DFT results

According to r2SCAN+U+rVV10, CeMnInCl6 (space group P-31c) has a Ce local moment of 1.00 Bohr magnetons and a Mn local moment of 4.50 Bohr magnetons.
At the r2SCAN meta-GGA level, cesium gadolinium copper phosphide (CsGdCu$_2$P$_2$) (space group P$\bar{3}$m1, #164) shows a Gd local moment of 7.03 Bohr magnetons and a P local moment of -0.03 Bohr magnetons.
At the r2SCAN+rVV10 level, rubidium plutonium hafnium selenide (Rb$_4$Pu$_3$HfSe$_8$) (space group R$\bar{3}$m, #166) shows a Pu local moment of 5.01 Bohr magnetons and a Hf local moment of 0.09 Bohr magnetons.
At the r2SCAN meta-GGA level, iron zinc carbide (Fe$_2$ZnC) (space group R3m, #160) shows a Zn local moment of -0.06 Bohr magnetons and a C local moment of -0.11 Bohr magnetons.
According to r2SCAN+U+rVV10, bonattite (CuSO$_4$·3H$_2$O) has a Cu local moment of 0.77 Bohr magnetons.
According to r2SCAN meta-GGA, the Sc-Mg-Co compound Sc$_4$Mg$_3$Co (space group P4/mmm, #123) has a Co local moment of 1.43 Bohr magnetons.